## monoclinic Ta<sub>2</sub>CoNi<sub>6</sub> in No. 12
DFT (r2SCAN) results
energy above the hull (EAH): 132 meV/atom
E<sub>coh</sub>: 5.57 eV per atom
D(E<sub>F</sub>): 0.72 per eV per atom
unrenormalized Sommerfeld coefficient γ<sub>0</sub>: 15.21 mJ/(mol K²)
D<sub>calc</sub>: 11.97 g/cm^3
spin-orbit-corrected formation energy per atom: -0.176 eV per atom

## NdAu2Ge2 in I4/mmm
DFT (r2SCAN) results
remark: 4f levels left out
energy above the hull (EAH): 10 meV/atom
D(E<sub>F</sub>): 0.25 per eV per atom
unrenormalized Sommerfeld coefficient γ<sub>0</sub>: 2.90 mJ/(mol K²)
D<sub>calc</sub>: 11.14 g/cm^3
spin-orbit-corrected formation energy per atom: -0.578 eV per atom

## rhombohedral Co<sub>3</sub>In<sub>4</sub> in No. 166
DFT (r2SCAN) results
energy above the hull (EAH): 146 meV/atom
E<sub>coh</sub>: 3.26 eV per atom
D(E<sub>F</sub>): 0.59 per eV per atom
unrenormalized Sommerfeld coefficient γ<sub>0</sub>: 9.73 mJ/(mol K²)
D<sub>calc</sub>: 8.82 g/cm^3

## orthorhombic Cu<sub>2</sub>PbS<sub>2</sub>Te in No. 44
PBEsol+DMFT results
Sommerfeld coefficient γ: 11.574 mJ/(mol K²)

## cubic LuScNi<sub>4</sub> in No. 216
DFT (r2SCAN) results
energy above the hull (EAH): 1 meV/atom
E<sub>coh</sub>: 4.97 eV per atom
D(E<sub>F</sub>): 0.59 per eV per atom
unrenormalized Sommerfeld coefficient γ<sub>0</sub>: 8.34 mJ/(mol K²)
D<sub>calc</sub>: 9.09 g/cm^3

## orthorhombic SrNi<sub>3</sub>Ir<sub>2</sub> in No. 63
DFT (r2SCAN) results
energy above the hull (EAH): 86 meV/atom
E<sub>coh</sub>: 5.10 eV per atom
D(E<sub>F</sub>): 0.91 per eV per atom
unrenormalized Sommerfeld coefficient γ<sub>0</sub>: 12.84 mJ/(mol K²)
D<sub>calc</sub>: 10.65 g/cm^3
spin-orbit-corrected formation energy per atom: -0.112 eV per atom

## tetragonal NbVNi<sub>14</sub> in No. 123
DFT (r2SCAN) results
energy above the hull (EAH): 34 meV/atom
E<sub>coh</sub>: 4.86 eV per atom
D(E<sub>F</sub>): 0.86 per eV per atom
unrenormalized Sommerfeld coefficient γ<sub>0</sub>: 32.3 mJ/(mol K²)
D<sub>calc</sub>: 9.10 g/cm^3

## Ti<sub>0.58</sub>Mo<sub>0.24</sub>W<sub>0.06</sub>Si<sub>0.12</sub> amorphous alloy
DFT (r2SCAN) results
remark: a learned potential made the glass
total DOS at the Fermi level: 0.93 per eV per atom
bare linear-in-T coefficient of the electronic specific heat: 2.6 ×10⁻⁴ k_B/K per atom

## AgSnP2Se6 in C2
r²SCAN+rVV10 results
energy above the hull (EAH): 18 meV/atom
E<sub>coh</sub>: 3.21 eV per atom
D(E<sub>F</sub>): 0.38 per eV per atom
unrenormalized Sommerfeld coefficient γ<sub>0</sub>: 8.9 mJ/(mol K²)
D<sub>calc</sub>: 5.01 g/cm^3
spin-orbit-corrected formation energy per atom: -0.210 eV per atom

## hexagonal Ti<sub>3</sub>NiIr<sub>2</sub>Al<sub>3</sub> in No. 189
DFT (r2SCAN) results
energy above the hull (EAH): 21 meV/atom
E<sub>coh</sub>: 5.71 eV per atom
D(E<sub>F</sub>): 0.18 per eV per atom
unrenormalized Sommerfeld coefficient γ<sub>0</sub>: 3.78 mJ/(mol K²)
D<sub>calc</sub>: 8.38 g/cm^3
spin-orbit-corrected formation energy per atom: -0.853 eV per atom

## triclinic CuCo<sub>2</sub>(PO<sub>4</sub>)<sub>2</sub> in No. 2
r²SCAN+U results
S<sub>vib</sub>(50 K): 12 J/(mol K)
S<sub>vib</sub>(100 K): 51 J/(mol K)
S<sub>vib</sub>(200 K): 139 J/(mol K)
S<sub>vib</sub>(298 K): 217 J/(mol K)
S<sub>vib</sub>(600 K): 394 J/(mol K)
S<sub>vib</sub>(1000 K): 546 J/(mol K)

## rhombohedral ZrV<sub>2</sub>C<sub>2</sub> in No. 166
PBEsol+DMFT results
Sommerfeld coefficient γ: 6.085 mJ/(mol K²)